Computed values

With r²SCAN, we obtain for cubic Fe2MnV [#216] a shortest Mn–Fe bond length of 2.52 angstrom, a shortest V–Fe bond length of 2.52 angstrom and a shortest V–Mn bond length of 2.52 angstrom.

With r2SCAN+rVV10, we obtain for rhombohedral AuYS2 [#166] (remark: has imaginary modes) a lowest phonon frequency ω_min (imaginary shown as negative) of -11 cm⁻¹ and a phonon cutoff frequency of 409 cm⁻¹.

Calculations on orthorhombic Zr2As2TeS [#44] with r²SCAN yield a C_abs/V of a small sphere in water (400–700 nm) of 11 μm²/μm³ and a C_abs/V of a small sphere in water (700–1350 nm) of 5.4 μm²/μm³.

With r2SCAN+SOC, we obtain for ZrRhPtAu [Pmmm] an atomic volume of 16.3 Å^3/atom.